DFT results

DFT (r2SCAN) run on Sc₃Cu₄Ge₂Si₂ [Immm, No. 71] finished: ρ(300 K) = 16.0 uOhm cm
DFT (r2SCAN) run on La₃Mg [C2/m, No. 12] finished: mean atomic volume = 33.7 Å^3/atom
r2SCAN+rVV10 run on BaYCuTe₂S [Cmcm, No. 63] finished: electron effective mass for density of states calculations = 0.47 mₑ, effective conduction band density of states (300 K) = 8.2e+18 per cm³, energy distance from the lowest conduction band to the next = 0.60 eV, effective mass of a hole (m*h) = 0.56 mₑ, hole density-of-states effective mass = 0.71 mₑ, Nv at 300 K = 1.5e+19 per cm³
r2SCAN+D3(BJ)-ATM run on ordered Hf₀.₂₅Zr₀.₇₅Si₂ [P1̄, No. 2] finished: average DOS within approximately ±0.4 eV of the Fermi level = 0.252 states/eV per atom
r2SCAN+U+rVV10 shifted to the HSE06 gap run on Na₂MnI₂Br₂ [Cmmm, No. 65] finished: absorption threshold for vertical transitions at α = 1 μm⁻¹ = 4.42 eV, calculated absorption onset relative to the band gap = 0.71 eV, absorption threshold for vertical transitions at α = 10 μm⁻¹ = 5.02 eV, direct-transition absorption coefficient α(589 nm) = 0.00 per μm, photovoltaic efficiency limit of a 0.5 μm film from direct optical transitions = 0.0 %
DFT (r2SCAN) run on RbPdPu₂S₄ [Cmcm, No. 63] finished: Pd local moment = -0.33 μ_B, Pu local moment = 4.60 μ_B
DFT (r2SCAN) run on Na₅TlSn₃ [P2₁/c, No. 14] finished: calculated E_gap = 0.45 eV
DFT (LDA) run on Ag₂BiAsSe₄ [Imma, No. 74] (remark: doubtful: it includes the strain energy of another functional's geometry) finished: formation enthalpy = -0.09 eV per atom
r2SCAN with spin–orbit coupling run on Zn5Se4S [P3m1], electrons finished: thermoelectric power (TEP) at 900 K with doping of 1e+18 per cubic centimetre = -388 uV/K, thermoelectric power (TEP) at 900 K with doping of 1e+19 per cubic centimetre = -199 uV/K, thermoelectric power (TEP) at 900 K with doping of 1e+20 per cubic centimetre = -76 uV/K
hybrid DFT (HSE06) run on rock-salt TiN [Fm-3m], +2% biaxial strain in the (111) plane, other dimensions held finished: softest optical mode frequency at q = 0 (negative if unstable) = 501.9 cm^-1
hybrid DFT (HSE06) run on ordered Cd₀.₂₅Zn₀.₇₅Se [Amm2, No. 38], Cd-site vacancy (VCd) finished: (−1/−2) level relative to the valence band maximum = 0.80 eV, (−1/−2) level's depth below the conduction band minimum = 1.23 eV
DFT (r2SCAN) run on VCo₂Ni [R3̄m, No. 166] finished: centroid of the V-projected phonon DOS = 225 cm^-1, centroid of the Co-projected phonon DOS = 227 cm^-1, centroid of the Ni-projected phonon DOS = 209 cm^-1
DFT (r2SCAN) run on Pt₃AgGa₂ [P4/mmm, No. 123] finished: closest Pt–Ga contact distance = 2.58 Å, smallest silver–silver separation d_min = 2.87 Å
MACE-MPA-0 (machine-learned potential) run on BaNi₂Cd [R3̄m, No. 166] finished: formation enthalpy = -0.03 eV per atom
PET-MAD-S 1.6 (machine-learned potential) run on Hf3Nb2C4 [C2/m] finished: Voigt–Reuss–Hill shear modulus = 144.6 GPa, polycrystalline Young's modulus (Hill) = 349.7 GPa, ν_VRH = 0.209, polycrystalline P-wave velocity = 6.043 km s⁻¹, polycrystalline shear wave velocity = 3.665 km s⁻¹, Debye temperature from elastic constants = 510.4 K
r2SCAN+rVV10 run on Pt(111)/LiYF₄(101) (scheelite structure) stack (remark: this method failed a lab check: a work of adhesion's change between two substrates) finished: ideal work of separation = 0.480 J m-2, work of adhesion Wad (at most 2γ_metal) = 0.481 J m-2, contact angle = 140 deg
r2SCAN+U run on Bi₂MnTiO₆ [Pm, No. 6] finished: splitting between the top valence band and the next same-spin band = 0.00 eV
DFT (r2SCAN) run on LaRhBN [P4/nmm, No. 129] finished: mean atomic volume = 14.1 Å^3/atom
DFT (PBEsol) run on CdSr2MoO5 [Immm] finished: formation enthalpy = -2.19 eV per atom
DFT (r2SCAN) run on scheelite-type hafnium silicate(001) surface [I4₁/a, No. 88], top layer 2 O, then HfSi, from the bulk band edges finished: conduction band minimum below the vacuum level = 2.58 eV
rev-vdW-DF2 run on 2H-TaSe2 [P63/mmc], +1.12% shear strain between [1-100] and [0001] finished: average DOS within approximately ±0.2 eV of the Fermi level = 0.832 states/eV per atom, strain energy Es = 0.066 meV per atom, shear stress τ = 0.086 GPa
DFT (r2SCAN) run on Mg₂Pd₈P [P4/mmm, No. 123] finished: lightness (L*) = 82, a* = 1, yellowness (b*) = 4, metric chroma C*ab = 4
DFT (r2SCAN) run on Sc₂SnO₅(023) surface [Cmcm, No. 63] finished: surface energy γ = 1.15 J m-2
PBEsol+DMFT run on Fe5In [P-3m1] finished: largest persistent d-electron local moment in the paramagnet = 2.316 μ_B, maximum short-time (τ = 0) d-shell moment = 2.617 μ_B